formula; symmetry; theory; remark; result
Rb2In3; I4/mmm; r2SCAN; -; "unit cell volume 762.0 Å³; number of atoms in the cell 20"
Sc3S4; C2/m; r2SCAN+rVV10; -; unit-cell volume (14 atoms) 284.6 Å³
Fe6Co3Ni3Pt2; Amm2; SevenNet-0 (machine-learned potential); doubtful: it relaxed to a cell whose proportions differ from the given one's by over 8%; "volume of the unit cell 334.9 Å³; number of formula units Z 2"
CaPd2O5; Cmcm; r2SCAN; -; "cell volume V 371.2 Å³; number of formula units Z 4"
Ba2Ni7F18; P-1; r2SCAN+U; -; "cell volume V 332.6 Å³; number of atoms in the cell 27"
rock-salt AgCl; Fm-3m; optB88-vdW; -; "volume of the unit cell 175.8 Å³; number of formula units Z 4"
LiGaO2; I4_1/amd; PBEsol; -; volume of the unit cell (16 atoms) 139.6 Å³
Pb2NpS4; Pbam; r2SCAN+rVV10; -; cell volume (Z = 2) 369.2 Å³
ZnO; -; B3LYP; -; "unit cell volume 49.04 Å³; number of atoms in the cell 4"
CaCu2As2; P-3m1; BEEF-vdW; -; cell volume (Z = 1) 100.5 Å³
LaCu2InGe; P4/nmm; PET-OMAD-S (machine-learned potential); -; "cell volume 190.0 Å³; number of atoms in the cell 10"
MgCo2(PO4)2; P21/c; r2SCAN; -; "unit cell volume 317.7 Å³; number of atoms in the cell 26; volume per atom 12.22 Å³"
Ba2AgO3; Immm; r2SCAN; -; "cell volume V 218.2 Å³; number of atoms in the cell 12"
Y2Co2RhGe; C2/m; PBEsol; -; cell volume V (12 atoms) 190.3 Å³
Cs6VF12; R-3; r2SCAN; -; unit-cell volume (hexagonal axes, Z = 3) 1612 Å³
damiaoite (PtIn2); -; PET-OMAD-S (machine-learned potential); -; "unit cell volume (12 atoms) 259.0 Å³; volume per atom 21.58 Å³"